At the MACE-MPA-0 (machine-learned potential) level, In4AlP4Sb (space group R3m) (+0.5% uniaxial strain along [0001]) shows a volume of 27 Å³/atom. At the r2SCAN level, the (110) surface plane of thulium orthovanadate (space group I41/amd) (terminated by 2 O, with TmV beneath) shows a surface energy of 1.0 J/m2. According to r2SCAN shifted to the HSE06 gap, ScAlTeO6 (space group P-31c) has a refractive index at long wavelengths of 1.89, an electronic permittivity of 3.56, a refractive index at 589 nm of 1.91, a birefringence at long wavelengths of 0.041, a birefringence at 589 nm of 0.041 and a Abbe number of 47. At the r2SCAN+rVV10 level, YAuS2 (space group P63/mmc) (remark: has imaginary modes; without LO-TO splitting) shows a highest zone-center phonon of 409 cm-1. According to r2SCAN+rVV10, K2NbBr4Cl2 (space group C2/m) has a magnetic moment of 0.0 μB/atom. At the r2SCAN level, RbLiCrO4 (space group P31c) shows a largest shear thickness coupling k2 of 4.2 %, a largest clamped film e31f of 0.24 C/m² and a largest harvesting figure of 1.2 GPa. According to HSE06 + spin-orbit coupling, SrYAgTe2Se (space group Cmcm) has a undoped Seebeck coefficient (a, 900 K) of -124 μV/K, a undoped Seebeck coefficient (b, 900 K) of 192 μV/K and a undoped Seebeck coefficient (c, 900 K) of -81 μV/K. At the r2SCAN+rVV10 shifted to the HSE06 gap level, InGaS3 (space group Cmc21) shows a refractive index at long wavelengths of 2.46, an electronic permittivity of 6.08, a refractive index at 589 nm of 2.61, a birefringence at long wavelengths of 0.100, a birefringence at 589 nm of 0.103 and a Abbe number of 13. According to r2SCAN, the (123) surface plane of NbRu (space group Immm) has a surface energy of 2.4 J/m2. At the MACE-MPA-0 (machine-learned potential) level, Na2SrOsO6 (space group Fm-3m) shows an elastic constant C11 of 161.6 GPa, an elastic constant C12 of 23.63 GPa and an elastic constant C44 of -1165 GPa. At the r2SCAN shifted to the HSE06 gap level, K2Np(PO4)2 (space group P-3) shows an onset of direct absorption at 1 per μm of 4.25 eV, a computed onset above band gap of 0.20 eV, an onset of direct absorption at 10 per μm of 5.69 eV, a direct absorption at 589 nm of 0.00 per μm and an efficiency of an ideal solar cell 0.5 μm thick by direct absorption of 0.0 %. According to r2SCAN+rVV10, the vanadium aluminum carbide (0001)/magnesium germanium arsenide (001) interface has a shortest distance across of 2.39 Å and an interface dipole of -0.151 eV. At the r2SCAN level, ordered MgMnS1.5Te0.5 (space group Pm) shows a formation energy of -1.2 eV/atom. According to r2SCAN+rVV10, the hexagonal boron nitride (0001)/DyNiSb(110) interface has a work of separation of 0.406 J/m², a shortest distance across of 3.08 Å and an interface dipole of -0.804 eV. At the r2SCAN level, YNi4Ga8 (space group I4/mmm) shows a mean interband ε2 from 800 to 2500 nm of 36. According to r2SCAN+rVV10 with HSE06 band edges, the lanthanum vacancy in lanthanum diarsenide (space group P21/c) (remark: further charges may be stable) has a transition level above valence band (-2/-3) of 0.14 eV and a transition level below conduction band (-2/-3) of 0.26 eV. According to HSE06, the copper vacancy in ordered CuAlTe0.5S1.5 (space group C2) has a transition level above valence band (0/-1) of 0.11 eV and a transition level below conduction band (0/-1) of 2.27 eV. At the PET-MAD-S 1.6 (machine-learned potential) level, SbGa3N2As2 (space group P3m1) (remark: doubtful: this method may have relaxed the cell to another structure than the given one) shows a lowest optical phonon at the zone centre (negative if imaginary) of 30.41 cm⁻¹. According to r2SCAN+rVV10, C11H22N2S4 (space group P21) has a computed band gap of 3.2 eV. According to r2SCAN, YRh5 (space group P6/mmm) has a width of hyperbolic range of 0.00 eV and a mean interband ε2 from 800 to 2500 nm of 60. At the r2SCAN+rVV10 with HSE06 band edges level, the selenium vacancy in TeSe2 (space group R-3m) (at the chemical potential limit most favorable to the defect) (remark: further charges may be stable) shows a formation energy with Fermi level in mid gap of 0.52 eV. According to r2SCAN, Rb2KHoF6 (space group P21/c) has an electron effective mass of 0.54 m_e. At the r2SCAN level, the (22-1) surface of MgWO4 (space group P2/c) (ending in 0.5 O (out of MgWO4) over MgWO3.5 (out of MgWO4) and MgWO4) shows a filled surface states above valence top of 0.19 eV and a tensile surface stress averaged over directions of 2.0 N/m. At the HSE06 level, ordered Mg0.5Hg0.5S (space group P3m1) shows a computed band gap of 1.8 eV. According to r2SCAN, In6AlAs6Sb (space group R3m) (under 2 GPa pressure) has a lowest optical phonon at the zone centre (negative if imaginary) of 23.82 cm⁻¹. According to r2SCAN, the (10-11) surface plane of MnCo2Al4 (space group R-3m) (Al-terminated, with Co, Al and Mn beneath) has a surface energy of 2.2 J/m2. According to r2SCAN, ThFeAsN (space group P4/nmm) has a highest phonon frequency of 669 cm-1, a highest longitudinal phonon frequency at gamma of 609 cm-1, a mean phonon frequency of 233 cm-1, a Debye temperature of the mean phonon frequency of 447 K and a zero point energy of 43.3 meV/atom. At the r2SCAN level, K2AgPbF8 (space group P-1) shows an energy above hull of 49 meV/atom, a cohesive energy of 3.45 eV/atom, a density of 4.27 g/cm³ and a formation energy with spin-orbit coupling of -2.225 eV/atom. According to r2SCAN, the neutral oxygen vacancy in ordered AgGa0.5Al0.5O2 (space group P-3m1) (O-rich conditions) has a formation energy of 4.2 eV. According to r2SCAN, Mn6CoIr (space group Cmmm) has a shear modulus of 51.7 GPa, a Young's modulus of 132 GPa, a Poisson ratio of 0.27, a density of 8.87 g/cm³, a hydrostatic bulk modulus of 81.0 GPa and a universal anisotropy index of 19. At the PBEsol level, Hf2CoZnGe2 (space group P3m1) shows a formation energy of -0.5 eV/atom. According to r2SCAN+rVV10, ordered Sr0.375Ca0.625Te (space group R-3m) (remark: without LO-TO splitting) has a highest zone-center phonon of 205 cm-1.